[r2SCAN meta-GGA] LiBiGe2O6 in C2/c: nearest neighbours (Ge–O) = 1.73 Å, nearest neighbours (Li–O) = 1.95 Å, nearest neighbours (Bi–O) = 2.20 Å